SbTaC2 in P63mc, #186 by PBE+D3(BJ) => volume of the conventional unit cell (8 atoms) 141.8 Å³
NaHg2GaS4 in I-42m, #121 by HSE06 => volume of the unit cell 393.7 Å³, number of formula units Z 2
NaLiAl2Se4 in I-4, #82 by PBEsol => conventional cell volume 394.7 Å³, number of formula units Z 2
Li4BaSrTe4 in P-3m1, #164 by HSEsol => conventional cell volume 291.1 Å³, number of formula units Z 1
NaCuClI in P4/mmm, #123 by MACE-MPA-0 (machine-learned potential) => volume of the conventional unit cell 102.3 Å³, number of atoms in the cell 4
BaCaPt3Cu in R3m, #160 by HSE06 => volume of the conventional unit cell (hexagonal axes, 18 atoms) 353.0 Å³
lithium indium oxide (LiInO2) in I41/amd, #141 by PET-OMAD-S (machine-learned potential) => unit cell volume (16 atoms) 175.2 Å³
Mg2ZnAs2 in P3m1, #156 by r2SCAN+D3(BJ) => unit-cell volume 97.57 Å³, number of atoms in the cell 5
Hf4Si2AsPTe4 in I-42m, #121 by HSE06+D3(BJ) => unit cell volume 499.2 Å³, number of atoms in the cell 24, volume per atom 20.80 Å³
Ta4V6GaSi in P-3m1, #164 by PET-OMat-S (machine-learned potential) => unit cell volume (12 atoms) 179.7 Å³
Ta2WMo2 in Fmmm, #69 by PBEsol => cell volume 324.5 Å³, number of atoms in the cell 20
ordered Ga0.5Al0.5As0.5P0.5 in P3m1, #156 by r2SCAN+D3(BJ) => unit cell volume (4 atoms) 85.14 Å³
BeMg3S2Se2 in R3m, #160 by PET-OMAD-S (machine-learned potential) => cell volume (hexagonal axes, Z = 3) 527.0 Å³
FePtPdNi in Pmmm, #47 by MACE-MPA-0 (machine-learned potential) => unit cell volume 54.81 Å³, number of atoms in the cell 4, volume per atom 13.70 Å³
Tl2MgSnSe4 in I-42m, #121 by r2SCAN+rVV10 => volume of the conventional unit cell 440.3 Å³, number of formula units Z 2
Co2Sn3Te3 in R-3, #148 by r2SCAN => unit cell volume (hexagonal axes) 2288 Å³, number of formula units Z 12, volume per atom 23.83 Å³